Calculated properties

Formula; Symmetry; Functional; Result
Ag3P2O7; Imma, no. 74; DFT (r2SCAN); "principal component of the electric field gradient at the phosphorus site 5.39 ×10²¹ V/m²; quadrupole asymmetry parameter for phosphorus 0.32"
C12H8BrFO; Cc; r²SCAN+rVV10; "principal component of the electric field gradient at the oxygen site 17.9 ×10²¹ V/m²; quadrupole asymmetry parameter for oxygen 0.77; magnitude of C_Q(O) 11.1 MHz; highest zero-field quadrupole resonance frequency of the O nuclei 3.04 MHz; principal component of the electric field gradient at the bromine site 73.3 ×10²¹ V/m²; quadrupole asymmetry parameter for bromine 0.07"
AcPaMoO6; Pc, no. 7; DFT (r2SCAN); "principal component of the electric field gradient at the actinium site -13.7 ×10²¹ V/m²; quadrupole asymmetry parameter for actinium 0.84; principal component of the electric field gradient at the molybdenum site 7.06 ×10²¹ V/m²; quadrupole asymmetry parameter for molybdenum 0.82; magnitude of C_Q(Mo) 3.75 MHz; highest zero-field quadrupole resonance frequency of the Mo nuclei 1.02 MHz"
CsGdO2; P63/mmc, no. 194; DFT (r2SCAN); "principal component of the electric field gradient at the cesium site -23.6 ×10²¹ V/m²; quadrupole asymmetry parameter for cesium 0.00; magnitude of C_Q(Cs) 1.96 MHz; highest zero-field quadrupole resonance frequency of the Cs nuclei 0.420 MHz; principal component of the electric field gradient at the gadolinium site 21.1 ×10²¹ V/m²; quadrupole asymmetry parameter for gadolinium 0.00"
MnFeIrGe; Pmn21; DFT (r2SCAN); "principal component of the electric field gradient at the manganese site 1.08 ×10²¹ V/m²; quadrupole asymmetry parameter for manganese 0.42; magnitude of C_Q(Mn) 8.59 MHz; highest zero-field quadrupole resonance frequency of the Mn nuclei 2.50 MHz; principal component of the electric field gradient at the iron site 5.24 ×10²¹ V/m²; quadrupole asymmetry parameter for iron 0.17"
KLi4Pd3F12; Im-3; DFT (r2SCAN); "principal component of the electric field gradient at the potassium site 0.00 ×10²¹ V/m²; principal component of the electric field gradient at the lithium site 0.03 ×10²¹ V/m²; principal component of the electric field gradient at the fluorine site 13.9 ×10²¹ V/m²; quadrupole asymmetry parameter for fluorine 0.14"
La4Ni2N; C2/m; DFT (r2SCAN); "principal component of the electric field gradient at the nickel site -5.95 ×10²¹ V/m²; quadrupole asymmetry parameter for nickel 0.98; magnitude of C_Q(Ni) 23.3 MHz; highest zero-field quadrupole resonance frequency of the Ni nuclei 13.4 MHz; principal component of the electric field gradient at the nitrogen site -0.36 ×10²¹ V/m²; quadrupole asymmetry parameter for nitrogen 0.71"
RbZrCl5; C2/c, no. 15; r²SCAN+rVV10; "principal component of the electric field gradient at the rubidium site -2.11 ×10²¹ V/m²; quadrupole asymmetry parameter for rubidium 0.34; magnitude of C_Q(Rb) 6.81 MHz; highest zero-field quadrupole resonance frequency of the Rb nuclei 3.47 MHz; principal component of the electric field gradient at the zirconium site 17.1 ×10²¹ V/m²; quadrupole asymmetry parameter for zirconium 0.24"
Zr3Pt3ZnIn2; Amm2, no. 38; DFT (r2SCAN); "principal component of the electric field gradient at the zinc site 1.52 ×10²¹ V/m²; quadrupole asymmetry parameter for zinc 0.16; magnitude of C_Q(Zn) 4.47 MHz; highest zero-field quadrupole resonance frequency of the Zn nuclei 1.34 MHz; principal component of the electric field gradient at the indium site 7.23 ×10²¹ V/m²; quadrupole asymmetry parameter for indium 0.51"
LaRh5SbP2; P4/mmm, no. 123; DFT (r2SCAN); "principal component of the electric field gradient at the lanthanum site 6.38 ×10²¹ V/m²; quadrupole asymmetry parameter for lanthanum 0.00; magnitude of C_Q(La) 31.8 MHz; highest zero-field quadrupole resonance frequency of the La nuclei 6.80 MHz; principal component of the electric field gradient at the antimony site -3.67 ×10²¹ V/m²; quadrupole asymmetry parameter for antimony 0.00"
NaHSeO4; P21/c, no. 14; DFT (r2SCAN); "principal component of the electric field gradient at the sodium site -0.26 ×10²¹ V/m²; quadrupole asymmetry parameter for sodium 0.47; magnitude of C_Q(Na) 0.656 MHz; highest zero-field quadrupole resonance frequency of the Na nuclei 0.340 MHz; principal component of the electric field gradient at the hydrogen site 2.79 ×10²¹ V/m²; quadrupole asymmetry parameter for hydrogen 0.17"
Re5Co2P12; Pnnm; DFT (r2SCAN); "principal component of the electric field gradient at the cobalt site -1.61 ×10²¹ V/m²; quadrupole asymmetry parameter for cobalt 0.68; magnitude of C_Q(Co) 16.4 MHz; highest zero-field quadrupole resonance frequency of the Co nuclei 3.33 MHz"
Rb2NaTl3I6; C2/m, no. 12; r²SCAN+rVV10; "principal component of the electric field gradient at the rubidium site -0.46 ×10²¹ V/m²; quadrupole asymmetry parameter for rubidium 0.78; magnitude of C_Q(Rb) 1.49 MHz; highest zero-field quadrupole resonance frequency of the Rb nuclei 0.814 MHz; principal component of the electric field gradient at the sodium site 0.23 ×10²¹ V/m²; quadrupole asymmetry parameter for sodium 0.48"
Ag2MgCoF6; P21/c; r²SCAN+U; "principal component of the electric field gradient at the cobalt site 9.52 ×10²¹ V/m²; quadrupole asymmetry parameter for cobalt 0.11; magnitude of C_Q(Co) 96.7 MHz; highest zero-field quadrupole resonance frequency of the Co nuclei 20.7 MHz"
BaAtCl; Pnma, no. 62; r²SCAN+rVV10; "principal component of the electric field gradient at the chlorine site 0.87 ×10²¹ V/m²; quadrupole asymmetry parameter for chlorine 0.25; magnitude of C_Q(Cl) 1.71 MHz; highest zero-field quadrupole resonance frequency of the Cl nuclei 0.865 MHz"
Cs2Au3H6; C2/m, no. 12; DFT (r2SCAN); "principal component of the electric field gradient at the cesium site -4.09 ×10²¹ V/m²; quadrupole asymmetry parameter for cesium 0.45; magnitude of C_Q(Cs) 0.339 MHz; highest zero-field quadrupole resonance frequency of the Cs nuclei 0.071 MHz"